* PdCuO2 (space group R-3m): DFT (PBEsol) unit cell volume (hexagonal axes) 131.0 Å³, number of atoms in the cell 12, volume per atom 10.92 Å³
* Ca6SnSiNF (space group F-43m): PET-MAD-S 1.6 (machine-learned potential) unit-cell volume 903.4 Å³, number of atoms in the cell 40